Simulation summary

According to PET-OMAD-S (machine-learned potential), AuSn3 (Pm-3m) has a formation energy of 0.02 eV per atom. At the r²SCAN+rVV10 level, Hf2VTe2 (I4/mmm) (nonmagnetic calculation) shows a formation energy of -0.58 eV per atom. According to DFT (PBEsol), V9As (P4/m) has a formation energy of -0.14 eV per atom. At the r2SCAN meta-GGA level, BaLa3Bi4 (Pm-3m) shows a formation energy of -1.16 eV per atom. According to DFT (PBE), lanthanum titanium oxynitride (LaTiO2N) (Pnma) has a formation energy of -2.65 eV per atom. At the r2SCAN meta-GGA level, ZnMo2Re2S8 (Imm2) shows a formation energy of -0.84 eV per atom. According to DFT (PBEsol), zinc blende ZnS (F-43m) has a formation energy of -0.82 eV per atom. When it is measured, the formation enthalpy is -206 kJ/mol, or -1.068 eV/atom (zincblende, 298.15 K). According to DFT (PBEsol), V7Ru (P4/mmm) has a formation energy of -0.15 eV per atom. At the DFT (PBE) level, BPSe4 (I-4) (remark: doubtful: it includes the strain energy of another functional's geometry) shows a formation energy of -0.08 eV per atom. At the r2SCAN meta-GGA level, RbHfF5 (Cmce) shows a formation energy of -3.86 eV per atom. According to r2SCAN meta-GGA, Zr2Se3 (C2/m) has a formation energy of -1.58 eV per atom. According to r2SCAN meta-GGA, CsVWO6 (C2) has a formation energy of -2.47 eV per atom. At the r2SCAN meta-GGA level, LaNi3Pt2 (Cmmm) shows a formation energy of -0.60 eV per atom. According to r2SCAN meta-GGA, ScCuSi (P63mc) has a formation energy of -0.70 eV per atom. At the PET-OMAD-S+D3(BJ) (machine-learned potential) level, ε-indium monoselenide (P-6m2) shows a formation energy of -0.43 eV per atom. As measured, InSe (phase not stated) has a formation enthalpy of -118 kJ/mol (powder, 298.15 K, uncertainty 13 kJ/mol, auxiliary data not documented, oxygen combustion calorimetry). According to r2SCAN meta-GGA, K2ZrSiO5 (P4/nmm) has a formation energy of -2.89 eV per atom. According to r2SCAN meta-GGA, α-dipotassium ditelluride has a formation energy of -1.02 eV per atom. At the r²SCAN+rVV10 level, GaSnO(BO3) (Pnma) shows a formation energy of -2.14 eV per atom. According to DFT-LDA, TiNi2Zr (Fm-3m) has a formation energy of -0.35 eV per atom. According to DFT (PBE), LiLuPtGe (F-43m) has a formation energy of -0.82 eV per atom. According to r2SCAN meta-GGA, BaZr(AsO4)2 (C2/m) has a formation energy of -2.39 eV per atom. According to r²SCAN+rVV10, KLaGeSe4 (P21) has a formation energy of -1.38 eV per atom. According to r2SCAN meta-GGA, CsAuHg (P213) has a formation energy of -0.30 eV per atom. According to r²SCAN+rVV10, Cu3PdTe2I3 (P3m1) has a formation energy of -0.17 eV per atom.